- AgMgScTe<sub>3</sub> (No. 8): HSE03 compression modulus 38 GPa
- baddeleyite-type HfO<sub>2</sub>, Li<sub>i</sub>-Ti<sub>Hf</sub> complex: r2SCAN (+2/+1) double donor level above the valence band -0.33 eV, (+1/0) donor level above the valence band 2.94 eV, (0/−1) acceptor level above the valence band 4.06 eV
- ZnIn2SnF6 (R-3): r2SCAN 15 component of the elastic stiffness tensor in Voigt notation 2.8 GPa
- Br<sub>9</sub>Ca<sub>2</sub>PbRb<sub>3</sub> (No. 164): r2SCAN+rVV10 volume per atom 37 Å3/atom
- SrRh6Sb3As (P-6m2): r2SCAN D(E<sub>F</sub>) with spin-orbit interaction 0.57 per eV per atom
- BiLiSe<sub>2</sub> (No. 156): HSE06 HSE06 Fermi surface complexity factor for electrons 1.4, smallest principal electron effective mass (HSE06) 0.31 m_0, HSE06 conduction-band effective mass in the heavy-mass direction 1.12 m_0, minimum vertical separation between the two lowest conduction bands near the CBM (HSE06) 1.55 eV, assured Fermi surface complexity factor for electrons from HSE06 1.4, assured m*<sub>DOS</sub>,e (HSE06) 0.50 m_0
- TeO3 (C2/m), at 300 K: r2SCAN+rVV10 phonon frequency below which 50% of the heat is carried 66 1/cm, phonon frequency below which 90% of the heat is carried 184 1/cm
- Ag<sub>2</sub>IO<sub>6</sub>Y (No. 148): r2SCAN calculated direct gap E<sub>g</sub>^dir 1.82 eV, calculated electronic band gap E<sub>g</sub> with SOC included 1.74 eV
- Co<sub>6</sub>Sc<sub>5</sub>Ti (No. 65): r2SCAN resistivity × MFP, worst axis 17.0 ×10⁻¹⁶ Ω m², transport spin polarization P<sub>t</sub> 53 %
- TlCaMnCl6 (P-3): r2SCAN+U+rVV10 average spin moment m<sub>s</sub> per Mn site including the moments it induces 5 μ_B
- InIr<sub>7</sub> (No. 225): HSE06 ΔE<sub>f</sub> 0.0 eV per atom
- CeI₃O₉ (P2₁/c): r2SCAN m<sub>e</sub>* at 12° from the (100) plane normal 7.3 m_0, electron m* (∥ b) 15 m_0, electron effective mass m<sub>e</sub>* at 12° from c 16 m_0
- half-Heusler BiNiTm (110), terminated by BiNiTm over BiNiTm, from the bulk band edges: r2SCAN (remark: 4f levels left out) CBM depth below vacuum 3.4 eV
- B<sub>5</sub>Lu<sub>3</sub>O<sub>12</sub> (No. 53), Zr<sub>Lu</sub> defect, site 4e at 0.13 0 0: r2SCAN with HSE06 band edges number of unpaired electrons (q = +1) 0.00, number of unpaired electrons (q = 0) 1
- Ag<sub>2</sub>Ir<sub>3</sub>O<sub>8</sub> (No. 12): r2SCAN resistivity × MFP, worst axis 140 ×10⁻¹⁶ Ω m²
- ScCrTe3 (P6322): HSE06 calculated direct gap E<sub>g</sub>^dir 0.36 eV, ρ 5.70 g/cm^3, energy relative to competing phases 88 meV per atom
- Al<sub>3</sub>GaGe<sub>2</sub>La<sub>2</sub>Pd<sub>2</sub> (No. 5): vdW-DF-C09 density of states N(E) averaged over approximately E<sub>F</sub> ± 0.4 eV 0.272 states/eV per atom
- zinc-blende MgSe (F-43m): PBEsol volume per atom 26 Å3/atom
- HfO<sub>6</sub>Sr<sub>4</sub> (No. 167): HSE06 calculated direct gap E<sub>g</sub>^dir 5.37 eV, calculated electronic band gap E<sub>g</sub> with SOC included 5.31 eV
- HfK<sub>2</sub>O<sub>5</sub>Ti (No. 36): r2SCAN electric field gradient V<sub>zz</sub> at Hf 20.3 ×10²¹ V/m², quadrupole asymmetry parameter for hafnium 0.89, magnitude of C<sub>Q</sub>(Hf) 1651 MHz, max. NQR freq. (Hf) 324 MHz, electric field gradient V<sub>zz</sub> at Ti -2.89 ×10²¹ V/m², quadrupole asymmetry parameter for titanium 0.71
- C<sub>2</sub>H<sub>8</sub>Cl<sub>2</sub>N<sub>4</sub>NiS<sub>2</sub> (No. 9): r2SCAN+rVV10 spontaneous magnetization 0.10 T
- B19 IrW (No. 51), at 600 K: r2SCAN median mean free path (MFP) of heat-conducting phonons 24 nm, median v<sub>g</sub> of heat-carrying phonons 1.7 km/s, median relaxation time τ of the heat carriers 14 ps
- SeTeZn<sub>2</sub> (No. 156): r2SCAN+rVV10 energy of the nonpolar reference structure relative to the polar phase 224 meV per atom
- CaGa<sub>3</sub>LaO<sub>7</sub> (No. 4): r2SCAN volume per atom 14 Å3/atom